First-principles data

[r²SCAN] α-Ga4GeO8: Cv (T = 50 K) = 23 J/(mol K), Cv (T = 100 K) = 83 J/(mol K), Cv (T = 200 K) = 178 J/(mol K), Cv (T = 298 K) = 234 J/(mol K), Cv (T = 600 K) = 295 J/(mol K), Cv (T = 1000 K) = 313 J/(mol K)
[r2SCAN+rVV10] triclinic SnSO4 in P-1: Cv (T = 50 K) = 31.2 J/(mol K), Cv (T = 100 K) = 56.4 J/(mol K), Cv (T = 200 K) = 84.0 J/(mol K), Cv (T = 298 K) = 101.4 J/(mol K), Cv (T = 600 K) = 130.2 J/(mol K), Cv (T = 1000 K) = 141.6 J/(mol K)
[r2SCAN+rVV10] orthorhombic Ag2FeSnSe4 in Pmn2_1: Cv (T = 50 K) = 88.0 J/(mol K), Cv (T = 100 K) = 146.4 J/(mol K), Cv (T = 200 K) = 182.4 J/(mol K), Cv (T = 298 K) = 191.2 J/(mol K), Cv (T = 600 K) = 197.6 J/(mol K), Cv (T = 1000 K) = 198.4 J/(mol K)
[r2SCAN+rVV10] orthorhombic K2LiInBi2 in Ibam: Cv (T = 50 K) = 76.8 J/(mol K), Cv (T = 100 K) = 117.0 J/(mol K), Cv (T = 200 K) = 139.2 J/(mol K), Cv (T = 298 K) = 144.6 J/(mol K), Cv (T = 600 K) = 148.2 J/(mol K), Cv (T = 1000 K) = 149.4 J/(mol K)
[r²SCAN] orthorhombic HoAsSe in Pnma: Cv (T = 50 K) = 26.7 J/(mol K), Cv (T = 100 K) = 54.3 J/(mol K), Cv (T = 200 K) = 68.7 J/(mol K), Cv (T = 298 K) = 72.0 J/(mol K), Cv (T = 600 K) = 74.1 J/(mol K), Cv (T = 1000 K) = 74.7 J/(mol K)
[r²SCAN] apatite-type Sr5(AsO4)3Cl: Cv (T = 50 K) = 107 J/(mol K), Cv (T = 100 K) = 227 J/(mol K), Cv (T = 200 K) = 349 J/(mol K), Cv (T = 298 K) = 410 J/(mol K), Cv (T = 600 K) = 485 J/(mol K), Cv (T = 1000 K) = 508 J/(mol K)
[r²SCAN] LiSr2Fe2N3 in C2/c: Cv (T = 50 K) = 29.6 J/(mol K), Cv (T = 100 K) = 78.4 J/(mol K), Cv (T = 200 K) = 134.4 J/(mol K), Cv (T = 298 K) = 161.6 J/(mol K), Cv (T = 600 K) = 188.0 J/(mol K), Cv (T = 1000 K) = 195.2 J/(mol K)
[r²SCAN] weberite-type Y3TaO7 in C222_1: Cv (T = 50 K) = 34 J/(mol K), Cv (T = 100 K) = 94 J/(mol K), Cv (T = 200 K) = 176 J/(mol K), Cv (T = 298 K) = 216 J/(mol K), Cv (T = 600 K) = 256 J/(mol K), Cv (T = 1000 K) = 267 J/(mol K)